Formula; Space group; Method; Remark; Result
tetragonal AgMgLiTe2; No. 119; r²SCAN; -; "unit-cell volume 282.2 Å³; number of formula units Z 2"
Nb2CP MAX phase; -; LAK; -; unit-cell volume (8 atoms) 111.7 Å³
orthorhombic NiPdPtFe5; No. 71; EAM (force field); -; unit-cell volume (32 atoms) 389.7 Å³
rhombohedral Ti2ScNaO6; No. 146; HSE06; -; "unit-cell volume (hexagonal axes) 326.1 Å³; number of atoms in the cell 30; volume per atom 10.87 Å³"
tetragonal BiSnAu; No. 107; r2SCAN+rVV10; -; "unit-cell volume 149.1 Å³; number of formula units Z 2"
Pb2NbSnO6; P4mm; MACE-MPA-0 (machine-learned potential); doubtful: it relaxed to a cell whose proportions differ from the given one's by over 8%; unit-cell volume (Z = 1) 155.6 Å³
orthorhombic ZnCuRhMg; No. 47; HISS; -; "unit-cell volume 55.23 Å³; number of formula units Z 1"
hexagonal GaN; No. 194; PBE; -; unit-cell volume (Z = 2) 46.75 Å³
orthorhombic CuS2; No. 58; MS0; -; unit-cell volume (Z = 2) 98.76 Å³
rhombohedral NiCN2; No. 166; r²SCAN; -; "unit-cell volume (hexagonal axes) 117.9 Å³; number of formula units Z 3"
rhombohedral Ti6ZnN4; No. 166; r²SCAN; -; unit-cell volume (hexagonal axes, 33 atoms) 379.2 Å³
trigonal Zr2CBi2; No. 164; r²SCAN; -; unit-cell volume (Z = 1) 116.2 Å³